Formula  Symmetry  System  Functional  Lowest zone-center optical phonon frequency (negative if imaginary) [cm^-1]
monoclinic SSe$_{2}$Te$_{3}$Zn$_{6}$  C2  -  DFT-r2SCAN  -86.28
RbLi2SbBr6  R-3  -0.8% biaxial strain in the (0001) plane  vdW-DF-cx  42.46
hexagonal CaSnZn  P6$_{3}$mc  -  PET-MAD-S 1.6 (machine-learned potential)  87.58
rhombohedral AlZn  R$\bar{3}$m  -  DFT-r2SCAN  75.79